Q: What does r²SCAN give for La2YIr9 (R-3m)?
A: The CIELAB lightness is 82, the CIELAB a* (+ red, − green) is 2, the color parameter b* is 1 and the CIELAB chroma C* is 2.

Q: What does r2SCAN+U give for the actinium scandium vanadium oxide Ac2ScVO6 (P21/c)?
A: The principal EFG component Vzz at the V site is -7.81 ×10²¹ V/m², the asymmetry parameter η of the V EFG tensor is 0.32, the size of the V NMR quadrupolar coupling CQ is 9.82 MHz and the frequency of the uppermost V NQR line is 2.08 MHz.

Task: estimate the r2SCAN+rVV10 result for CaLaAsSe (R3m) (evaluated at temperature T = 300 K).
Answer: κL ∥ a (within one 100 nm grain) 5.4 W m⁻¹ K⁻¹, b-axis κph within one 100 nm crystallite 5.4 W m⁻¹ K⁻¹ and lattice thermal conductivity along the c axis within a single 100 nm grain 3.0 W m⁻¹ K⁻¹

Task: estimate the r2SCAN+rVV10 result for amorphous hafnium lanthanum oxynitride (La/(Hf+La) = 0.38, N/(N+O) = 0.47) (remark: a learned potential made the glass).
Answer: Cahill-Pohl minimum thermal conductivity at 300 K 0.73 W m⁻¹ K⁻¹, high-temperature limit of the Cahill-Pohl minimum thermal conductivity 0.79 W m⁻¹ K⁻¹, longitudinal sound velocity vl 4.32 km/s and shear sound velocity 2.19 km/s